Crystal, Symmetry, Method, Result
potassium aluminate, Fd-3m, WC, unit-cell volume 516.6 Å³; number of formula units Z 8
AuAg2InSn, Fmm2, PET-OMat-S (machine-learned potential), unit-cell volume 431.2 Å³; number of atoms in the cell 20
Sn2SiGeS4Se4, P-1, rev-vdW-DF2, volume of the unit cell 276.9 Å³; number of formula units Z 1
Ba5In2P6, Pbam, r2SCAN+rVV10, conventional cell volume 777.1 Å³; number of formula units Z 2